{"formula": "V2CoBe3", "sg": "R-3m", "xc": "r2SCAN meta-GGA", "volume [Å³/atom]": 10.1}
{"formula": "Eu3Al2F12", "sg": "P-3", "xc": "DFT (PBE)", "volume [Å³/atom]": 15.2}
{"formula": "TaMoN2", "sg": "Pmm2", "xc": "DFT (PBEsol)", "volume [Å³/atom]": 10.3}
{"formula": "PON", "sg": "I-4m2", "xc": "r2SCAN meta-GGA", "volume [Å³/atom]": 13.5}